{"formula": "C2 Cd1 Ga1 Sc1", "sg": "P-4m2", "xc": "DFT-PBE", "volume of the unit cell [Å³]": 82.56, "number of formula units Z": 1}
{"formula": "Bi1 O8 Sb1 V2", "sg": "Pnc2", "xc": "DFT-r2SCAN", "cell volume [Å³]": 318.8, "number of formula units Z": 2}
{"formula": "Ir2 Na2 O9 Sr2", "sg": "P321", "xc": "DFT-r2SCAN", "volume of the conventional unit cell [Å³]": 189.6, "number of atoms in the cell": 15}
{"formula": "Co5 O12 P3", "sg": "C2", "xc": "DFT-r2SCAN", "cell volume [Å³]": 549.6, "number of atoms in the cell": 40}
{"formula": "Ir1 Na1 Se2", "sg": "R-3m", "xc": "GAM", "unit-cell volume (hexagonal axes) [Å³]": 260.7, "number of atoms in the cell": 12}
{"formula": "Ag1 Br5 K2", "sg": "I4mm", "xc": "DFT-PBEsol", "unit-cell volume [Å³]": 509.9, "number of formula units Z": 2, "volume per atom [Å³]": 31.87}
{"formula": "SnGe", "sg": "P63mc", "xc": "DFT-r2SCAN", "unit cell volume [Å³]": 115.0, "number of formula units Z": 2}
{"formula": "Ca2 Co1 Fe7 O24 Sr6", "sg": "Cmm2", "xc": "r2SCAN+U", "unit cell volume (80 atoms) [Å³]": 900.0, "volume per atom [Å³]": 11.25}
{"formula": "C16H14IN3Te2", "sg": "P1", "xc": "rVV10", "volume of the unit cell [Å³]": 443.9, "number of formula units Z": 1}
{"formula": "Ir1 O4 Ta1", "sg": "P21/c", "xc": "DFT-PBEsol", "volume of the unit cell (Z = 2) [Å³]": 121.8, "volume per atom [Å³]": 10.15}
{"formula": "H2 Hf1 S1 Se1", "sg": "C2/m", "xc": "r2SCAN+D3(BJ)", "conventional cell volume [Å³]": 399.2, "number of atoms in the cell": 20}
{"formula": "Al2 Li2 Se1 Te3", "sg": "C2", "xc": "DFT-r2SCAN", "volume of the conventional unit cell [Å³]": 452.8, "number of formula units Z": 2}
{"formula": "Ag1 Al3", "sg": "Pm-3m", "xc": "EAM (force field)", "volume of the unit cell [Å³]": 66.79, "number of formula units Z": 1}
{"formula": "c-boron phosphide", "xc": "DFT-PBEsol", "unit-cell volume (Z = 4) [Å³]": 92.39}
{"formula": "Al4 Co2 Fe1", "sg": "I4/mmm", "xc": "MACE-MPA-0 (machine-learned potential)", "cell volume V [Å³]": 182.1, "number of atoms in the cell": 14}
{"formula": "FeS (iron(II) sulfide)", "sg": "R-3m", "xc": "r2SCAN+rVV10", "unit cell volume (hexagonal axes) [Å³]": 89.58, "number of formula units Z": 3, "volume per atom [Å³]": 14.93}